{"compound": "Zr2O", "space_group": "P-3m1", "method": "r2SCAN with the coupling to phonons", "Sommerfeld coefficient γ in r2SCAN [mJ/(mol K²)]": 2.64}
{"compound": "MnRhSe2", "space_group": "Pmm2", "method": "r2SCAN+rVV10", "formation energy [eV per atom]": -0.44}
{"compound": "Ag2CrF6", "space_group": "P42/mnm", "method": "r²SCAN", "Curie temperature [K]": 145, "mean field temperature [K]": 174, "Curie Weiss temperature [K]": 174, "magnon bandwidth [meV]": 59}
{"compound": "Y2Au2Sn", "space_group": "P4/mbm", "method": "r²SCAN", "interband ε2 (3 eV)": 13, "interband ε2 (5 eV)": 5.7}
{"compound": "Ca2Ag2Zn15", "space_group": "R-3m", "method": "r²SCAN", "colour CIELAB (L*)": 86, "colour CIELAB (a*)": 0.00, "colour CIELAB (b*)": -1, "colour CIELAB (C*)": 1}
{"compound": "AgBiF4", "space_group": "I41/amd", "method": "r2SCAN shifted to the HSE06 gap with spin–orbit coupling", "refractive index at 589 nm (across c)": 1.82, "refractive index at 589 nm (along c)": 1.83}
{"compound": "Ba2Cu2RhO6", "space_group": "R-3m", "method": "r²SCAN", "log moment slope with log volume": 0.12, "hydrostatic bulk modulus [GPa]": 105}
{"compound": "Ca2Au7Zn", "space_group": "P-4m2", "method": "r²SCAN", "resistivity times mean free path along worst axis [×10⁻¹⁶ Ω m²]": 17.9}
{"compound": "K4SrSi3O9", "space_group": "Ama2", "method": "r²SCAN", "electron density of states mass [m_e]": 0.48, "effective density of conduction states at 300 K [per cm³]": 8.3e+18, "distance to the next conduction band [eV]": 1.20, "hole mass [m_e]": 44, "hole density of states mass [m_e]": 21, "effective density of valence states at 300 K [per cm³]": 2.4e+21}
{"compound": "inverse spinel copper cobaltite", "space_group": "Imma", "method": "r2SCAN+U", "mean on site force constant (Cu) [N/m]": 308, "mean on site force constant (Co) [N/m]": 344, "mean on site force constant (O) [N/m]": 241}
{"compound": "hafnon (hafnium silicate)", "system": "H at an interstitial site complexed with B on the Si site", "method": "HSE06", "metastable transition level above valence band (0/-1) [eV]": 6.83, "metastable transition level below conduction band (0/-1) [eV]": 0.41, "metastable transition level above valence band (-1/-2) [eV]": 4.69, "metastable transition level below conduction band (-1/-2) [eV]": 2.55}
{"compound": "antipolar orthorhombic zirconium dioxide(010)", "system": "5.0 Å thin film", "observed": "ZrO2 (phase not stated): band gap 5.8 eV (gate oxide)", "method": "HISS", "calculated band gap [eV]": 5.92}
{"compound": "(SiO2)0.667(La2O3)0.14(B2O3)0.127(P2O5)0.067 glass", "method": "r2SCAN+rVV10", "remark": "a learned potential made the glass", "longitudinal speed of sound [km/s]": 4.42, "transverse speed of sound [km/s]": 2.53}
{"compound": "La4RhCu", "space_group": "P21/m", "method": "r²SCAN", "elastic constant (C11) [GPa]": 52.8, "elastic constant (C12) [GPa]": 22.4, "elastic constant (C13) [GPa]": 30.7, "elastic constant (C22) [GPa]": 51.1, "elastic constant (C23) [GPa]": 21.6, "elastic constant (C33) [GPa]": 77.8}
{"compound": "C10H22O4", "space_group": "P21/c", "method": "r2SCAN+rVV10", "bulk over shear modulus": 2.06, "longitudinal sound speed [km/s]": 4.68, "transverse sound speed [km/s]": 2.54, "mean sound speed [km/s]": 2.84, "Debye temperature [K]": 434, "minimum lattice thermal conductivity [W/(m K)]": 1.4}
{"compound": "RuRh4Al5", "space_group": "P4/mmm", "method": "r²SCAN", "interband ε2 (3 eV)": 12, "interband ε2 (5 eV)": 5.5}